Rb₈In₂₇Sb₁₉ in R3, #146 (temperature: 150) was studied in r2SCAN+rVV10, where its κ_L along c at 150 K (r2SCAN-BTE) equals 0.76 W/m-K.